Computed values

formula, space group, method, small-sphere absorption in water over the 400–700 nm range [μm²/μm³], small-sphere absorption in water over the 700–1350 nm range [μm²/μm³]
IrMnNbNi, "Pmmm, no. 47", r²SCAN, 8.1, 3.1